Simulation summary

Calculations on NaAgHfTe₃ (#11) with r2SCAN+rVV10 yield a unit-cell volume (Z = 2) of 333.1 Å³.